{"formula": "orthorhombic TlUSbO6", "sg": "Imma, no. 74", "xc": "r2SCAN", "E_above_hull [meV per atom]": 12, "cohesive energy [eV/atom]": 5.22, "ρ_calc [g/cm^3]": 7.02, "energy of formation including the spin-orbit interaction [eV/atom]": -2.207}
{"formula": "cubic ordered W3Ge0.5Si0.5", "sg": "Pm-3, no. 200", "xc": "rev-vdW-DF2", "density of states within about 0.2 eV of the Fermi energy [states/eV per atom]": 0.452}
{"formula": "MnNi4", "sg": "Immm", "xc": "r2SCAN", "net magnetic moment μ [μB/atom]": 1.31, "experiment": "Ni0.8Mn0.2 (alloy): saturation moment per atom 0.43 μB (96 K, at elevated temperature, not extrapolated to 0 K, magnetization)"}
{"formula": "amorphous La2O3", "case": "interstitial C, mean over sites", "xc": "HSE06", "remark": "this method failed its lab check; a learned potential made the glass", "triple acceptor level (3-/2-) above Ev [eV]": 3.54, "triple acceptor level (3-/2-) below Ec [eV]": 1.25, "transition level (4-/3-) above Ev [eV]": 3.66, "transition level (4-/3-) below Ec [eV]": 1.13, "transition level (2+/4+) above Ev [eV]": 2.98, "transition level (2+/4+) below Ec [eV]": 1.81}
{"formula": "AgSbSe2", "sg": "Cm", "xc": "r2SCAN+rVV10", "−Re(ε)/Im(ε) at a wavelength of 633 nm": 0.37, "opaque-surface solar absorptance α_sol [%]": 46, "width of the hyperbolic region [eV]": 0.19, "average imaginary part of the interband relative permittivity (800–2500 nm)": 32}
{"formula": "trigonal Sr2PdZn6", "sg": "P-3m1, no. 164", "xc": "r2SCAN", "elastic modulus c11 [GPa]": 75.3, "elastic modulus c12 [GPa]": 30.1, "elastic modulus c13 [GPa]": 48.6, "elastic modulus c33 [GPa]": 90.7, "elastic modulus c44 [GPa]": 29.9, "elastic modulus c14 [GPa]": 15.7}
{"formula": "monoclinic TlCuScCl6", "sg": "C2, no. 5", "xc": "r2SCAN+rVV10", "net magnetic moment μ [μB/atom]": 0.00}
{"formula": "rock-salt NbC", "sg": "Fm-3m", "case": "+2.25% shear strain between [110] and [001]", "xc": "vdW-DF2", "strain energy [meV per atom]": 2.786, "stress in shear [GPa]": 3.427}
{"formula": "BaCN2", "sg": "R-3c", "xc": "r2SCAN", "formation energy per atom [eV/atom]": -0.89, "experiment": "BaCN2 (phase not stated): formation enthalpy -63.6 kcal/mol (298 K)"}
{"formula": "tetragonal Mn2B", "sg": "I4/mcm, no. 140", "case": "uniaxial [100] strain of -3%", "xc": "AM05", "density of states within about 0.2 eV of the Fermi energy [states/eV per atom]": 0.830}
{"formula": "orthorhombic Ba3Mg4Ge4", "sg": "Immm, no. 71", "xc": "r2SCAN", "elastic modulus c11 [GPa]": 84.2, "elastic modulus c12 [GPa]": 30.3, "elastic modulus c13 [GPa]": 22.3, "elastic modulus c22 [GPa]": 78.5, "elastic modulus c23 [GPa]": 12.1, "elastic modulus c33 [GPa]": 103}
{"formula": "hexagonal SmPt2Cu3", "sg": "P6/mmm, no. 191", "xc": "r2SCAN", "remark": "+1.02 eV on another face", "r2SCAN adsorption energy of H relative to that of CO [eV]": 1.32}
{"formula": "Rb3Nd(BO3)2", "sg": "P-3m1", "xc": "r2SCAN", "electron density-of-states effective mass [m0]": 0.55, "effective density of states for electrons at T = 300 K [cm^-3]": 1e+19, "energy of the next conduction band above the lowest one [eV]": 1.66, "effective mass of holes [m0]": 2.6, "mdh* [m0]": 4.2, "300 K effective density of valence-band states NV [cm^-3]": 2.2e+20}
{"formula": "LaYCu2O6", "sg": "R32", "xc": "r2SCAN", "atomic volume [Å3/atom]": 11.1}
{"formula": "amorphous 63.2HfO2-33.2ZrO2-3.6Y2O3 (mol%)", "xc": "r2SCAN+rVV10", "remark": "a learned potential made the glass", "harmonic cV at 100 K [J/(g K)]": 0.131, "harmonic cV at 150 K [J/(g K)]": 0.199, "harmonic cV at 200 K [J/(g K)]": 0.252, "harmonic cV at 250 K [J/(g K)]": 0.292, "harmonic cV at 300 K [J/(g K)]": 0.320, "harmonic cV at 400 K [J/(g K)]": 0.357}
{"formula": "orthorhombic Ta2W6NbCo", "sg": "Amm2, no. 38", "xc": "r2SCAN+rVV10", "density of states within about 0.2 eV of the Fermi energy [states/eV per atom]": 0.489, "spin polarization near EF [%]": 10.46, "largest atomic spin magnetic moment [Bohr magnetons]": 1.790}